Simulation summary

Task: estimate the HSEsol result for CaCu2SiS4 (I-42m).
Answer: lowest Γ-point phonon frequency excluding acoustic modes (imaginary reported as negative) 67.52 1/cm

Q: What does r2SCAN+rVV10 give for 237Np Mössbauer spectroscopy of Rb<sub>3</sub>LiNp<sub>2</sub>Se<sub>6</sub> (#12)?
A: The Np isomer shift relative to NpAl<sub>2</sub> is 1 mm/s.

Q: What does DFT (r2SCAN) give for NbW3Mo2 (Imma)?
A: The second-order elastic constant C<sub>11</sub> is 447 GPa, the second-order elastic constant C<sub>12</sub> is 174 GPa, the second-order elastic constant C<sub>13</sub> is 221 GPa, the second-order elastic constant C<sub>22</sub> is 489 GPa, the second-order elastic constant C<sub>23</sub> is 171 GPa and the second-order elastic constant C<sub>33</sub> is 441 GPa.

Task: estimate the r2SCAN with HSE06 band edges result for the point defect Li<sub>Hg</sub> in Hg<sub>2</sub>P<sub>2</sub>O<sub>7</sub>·2H<sub>2</sub>O (#2) (2i, frac. coords. 0.19 0.23 0.02, atomic μ fixed by the host's decomposition phases) (remark: further charges may be stable).
Answer: formation energy for E<sub>F</sub> in the middle of the band gap 0.93 eV

Q: What does r2SCAN + spin-orbit coupling give for Y<sub>5</sub>CoZn<sub>4</sub> (#123)?
A: The orbital moment per Co atom (M ∥ c) is 0.058 Bohr magnetons and the Co orbital moment for magnetization along the a axis is 0.059 Bohr magnetons.

Task: estimate the DFT (r2SCAN) result for 193Ir Mössbauer spectroscopy of YIrIn<sub>5</sub> (#123).
Answer: Ir IS vs. Ir metal -0.81 mm/s

Task: estimate the DFT (r2SCAN) result for La<sub>6</sub>IrGe<sub>2</sub> (#189).
Answer: occupation n_4s per Ge atom 1.4, DOS-weighted average of E − E<sub>F</sub> over occupied Ge 4s states -8.05 eV, occupation n_4p per Ge atom 2.9 and DOS-weighted average of E − E<sub>F</sub> over occupied Ge 4p states -1.90 eV

Task: estimate the r2SCAN and r2SCAN+rVV10 result for BaSb<sub>2</sub>O<sub>4</sub> (#12).
Answer: highest polar longitudinal optical phonon frequency 740 1/cm

Q: What does DFT (r2SCAN) give for NiPt6Au (P4/mmm)?
A: The largest magnetic moment from the spin density integrated over an atomic sphere is 1.11 Bohr magnetons.

Q: What does DFT (r2SCAN) give for CaPtO<sub>3</sub>(0001) surface (#148)?
A: The surface ionisation energy is 5.6 eV.

Q: What does DFT (r2SCAN) give for La<sub>5</sub>Ni<sub>2</sub>As (#140)?
A: The La-5d N(E<sub>F</sub>) per eV per La atom is 1.08, the La-4f N(E<sub>F</sub>) per eV per La atom is 0.11, the Ni-3d N(E<sub>F</sub>) per eV per Ni atom is 0.47, the As-4s N(E<sub>F</sub>) per eV per As atom is 0.031 and the As-4p N(E<sub>F</sub>) per eV per As atom is 0.16.

Q: What does r2SCAN+rVV10 with HSE06 band edges give for the ε-GaSe(0001)/Ag<sub>2</sub>SiS<sub>3</sub>(10-1) interface?
A: The hole barrier from GaSe into Ag<sub>2</sub>SiS<sub>3</sub> is 0.687 eV and the electron barrier from Ag<sub>2</sub>SiS<sub>3</sub> into GaSe is -0.0403 eV.